Computed values

r²SCAN run on LaRh2Cu3 (P6/mmm) finished: avg. Bader charge (La) = 1.47 e, avg. Bader charge (Rh) = -0.59 e, avg. Bader charge (Cu) = -0.10 e
r²SCAN+rVV10 run on CsVSe3 (C2221) finished: avg. Bader charge (Cs) = 0.80 e, avg. Bader charge (V) = 1.43 e, avg. Bader charge (Se) = -0.74 e
r²SCAN run on La4RuZn (F-43m) finished: avg. Bader charge (La) = 0.74 e, avg. Bader charge (Ru) = -1.88 e, avg. Bader charge (Zn) = -1.06 e
r²SCAN+rVV10 run on Cs2Cu2AuBr6 (C2/m) finished: avg. Bader charge (Cs) = 0.85 e, avg. Bader charge (Cu) = 0.52 e, avg. Bader charge (Au) = 0.39 e, avg. Bader charge (Br) = -0.52 e
r²SCAN run on Y4AuInO (Cmcm) finished: avg. Bader charge (Y) = 1.61 e, avg. Bader charge (Au) = -2.60 e, avg. Bader charge (In) = -2.28 e, avg. Bader charge (O) = -1.55 e
r²SCAN+U run on Tl2CuNiF6 (P4/mmm) finished: avg. Bader charge (Tl) = 0.89 e, avg. Bader charge (Cu) = 1.46 e, avg. Bader charge (Ni) = 1.49 e, avg. Bader charge (F) = -0.79 e
r²SCAN run on AgBi(CO3)2 (C2/c) finished: avg. Bader charge (Ag) = 0.73 e, avg. Bader charge (Bi) = 2.16 e, avg. Bader charge (C) = 2.35 e, avg. Bader charge (O) = -1.27 e
r²SCAN run on SrPd (P63/mmc) finished: avg. Bader charge (Sr) = 1.29 e, avg. Bader charge (Pd) = -1.29 e
r²SCAN run on Ag6CrF12 (R-3) finished: avg. Bader charge (Ag) = 1.04 e, avg. Bader charge (Cr) = 2.13 e, avg. Bader charge (F) = -0.70 e
r²SCAN run on BaAuSeF (Cmme) finished: avg. Bader charge (Ba) = 1.61 e, avg. Bader charge (Au) = -0.05 e, avg. Bader charge (Se) = -0.70 e, avg. Bader charge (F) = -0.86 e
r²SCAN+U run on Na2BaNpF8 (I-4m2) finished: avg. Bader charge (Na) = 0.92 e, avg. Bader charge (Ba) = 1.71 e, avg. Bader charge (Np) = 2.83 e, avg. Bader charge (F) = -0.80 e
r²SCAN+rVV10 run on Sc2PoS2 (Immm) finished: avg. Bader charge (Sc) = 1.80 e, avg. Bader charge (Po) = -1.02 e, avg. Bader charge (S) = -1.28 e
r²SCAN run on Zn2SnSiP4 (I-4) finished: avg. Bader charge (Zn) = 0.67 e, avg. Bader charge (Sn) = 1.05 e, avg. Bader charge (Si) = 2.10 e, avg. Bader charge (P) = -1.12 e
r²SCAN run on Au2HfAl (P63/mmc) finished: avg. Bader charge (Au) = -1.75 e, avg. Bader charge (Hf) = 1.83 e, avg. Bader charge (Al) = 1.67 e
r²SCAN run on Zr3NiIr2GaAl2 (Amm2) finished: avg. Bader charge (Zr) = 1.67 e, avg. Bader charge (Ni) = -2.29 e, avg. Bader charge (Ir) = -2.66 e, avg. Bader charge (Ga) = -0.18 e, avg. Bader charge (Al) = 1.40 e
r²SCAN+rVV10 run on Cs2Tl3InI6 (C2/m) finished: avg. Bader charge (Cs) = 0.80 e, avg. Bader charge (Tl) = 0.60 e, avg. Bader charge (In) = 0.64 e, avg. Bader charge (I) = -0.67 e